Computed values

When amorphous Ag21Ge44Te35 (at.%) is calculated with r2SCAN with HSE06's shift (remark: a learned potential made the glass), the refractive index at 1550 nm is 5.129.

When ordered In0.5Al0.5Pb [P4/mmm] is calculated with hybrid DFT (HSE06) (remark: doubtful: it relaxed to a cell whose proportions differ from the given one's by over 8%), the lowest optical phonon at the zone centre (negative if imaginary) is 31.02 cm⁻¹.

When Zr3NbO8 [P-43m] is calculated with DFT (r2SCAN), the lowest optical phonon at the zone centre (negative if imaginary) is -137.7 cm⁻¹.

We ran DFT (r2SCAN) on LiAuS [Fddd] (at 300 kelvin) and found that its frequency below which heat is carried (50%) is 31 cm-1 and its frequency below which heat is carried (90%) is 109 cm-1.

When GeRuSe [Pmn21] is calculated with DFT (r2SCAN), the bulk over shear modulus is 1.42, the longitudinal sound speed is 5.77 km/s, the transverse sound speed is 3.47 km/s, the mean sound speed is 3.84 km/s, the Debye temperature is 442 K and the minimum lattice thermal conductivity is 1.1 W/(m K).

We ran HSE06 with spin–orbit coupling on SrGaAlTe4 [P4/nbm] and found that its undoped Seebeck coefficient (a, 900 K) is -484 μV/K and its undoped Seebeck coefficient (c, 900 K) is -269 μV/K.

When Ca5Li [P-1] is calculated with DFT (PBEsol), the volume is 37.5 Å³ per atom.

We ran r2SCAN+rVV10 on Im-3m Mo(110)/Pm-3m ZrIr3(110) and found that its work of separation is 5.71 J/m², its shortest distance across is 2.50 Å and its contact potential is -0.168 eV.

When Bi13Te12Se4Cl8(0001) surface [R-3m] is calculated with r2SCAN+rVV10, the surface energy is 0.10 J/m².

We ran GW (G₀W₀@HSE06) on LaPtAsO6 [P312] and found that its theoretical smallest direct gap is 5.160 eV.

When BiGaTe [Cm] is calculated with r2SCAN+rVV10, the energy above hull is 52 meV/atom, the cohesive energy is 2.92 eV/atom, the density is 6.44 g/cm³ and the formation energy with spin-orbit coupling is -0.209 eV/atom.

We ran DFT (r2SCAN) on Ca5Al4 [C2/m] and found that its elastic constant (C46) is 2.5 GPa.